DFT results

LiZrSe2 (#164); DFT (r2SCAN); convex hull distance ΔE_hull: 15 meV per atom; cohesive energy Ec: 4.63 eV atom⁻¹; density of states at the Fermi energy: 0.40 per eV per atom; band-structure Sommerfeld coefficient γ_band: 3.76 mJ/(mol K²); crystallographic density Dx: 5.26 g/cc
V4SiC2S (P-6m2), on the lattice of Ti4SiC2S; PBEsol+DMFT; γ: 19.144 mJ/(mol K²)